Calculated properties

Ca4Hf4O11 (Pm) | r2SCAN | frequency of the strongest Raman-active phonon: 375 cm⁻¹ | area % of the strongest Raman peak: 13 | Raman scattering efficiency S of the strongest mode: 580 ×10⁻⁹ per cm per sr | spectrally integrated Raman efficiency (all bands): 4500 ×10⁻⁹ per cm per sr | ⟨ε_∞⟩: 5.19